Simulation summary

formula & space group & case & method & linear specific heat coefficient γ [mJ/(mol K²)] \\
\hline
CoLuBN & P4/nmm, no. 129 & - & PBEsol+DMFT & 2.960 \\
NbW3C2Si2 & P3m1, no. 156 & - & PBEsol+DMFT & 8.536 \\
NiMg2Si & P63/mmc, no. 194 & (10-10) face, t_film = 3.5 Å & PBEsol+DMFT & 4.732 \\
CoTe5 & P2/m & at 2 GPa & PBEsol+DMFT & 10.260 \\
PdTi2Si2 & Immm, no. 71 & - & PBEsol+DMFT & 11.485 \\
Ni2LaMgSi2 & P-3m1, no. 164 & (11-20) face, t_film = 6.1 Å & PBEsol+DMFT & 11.466 \\
Ti6Al2C & Fm-3m & - & PBEsol+DMFT & 68.679 \\
Mo3Ti & Fm-3m, no. 225 & pressure: 5 GPa & PBEsol+DMFT & 7.824 \\
NiTa2Si2 & C2/m, no. 12 & - & PBEsol+DMFT & 1.765 \\
RhN2 (rhodium pernitride) & Pnnm, no. 58 & -0.8% [010] uniaxial strain & PBEsol+DMFT & 5.427 \\
CoNi4Cu3 & Cmm2 & - & PBEsol+DMFT & 113.52 \\
Ta4CoSi & I422 & - & PBEsol+DMFT & 15.888 \\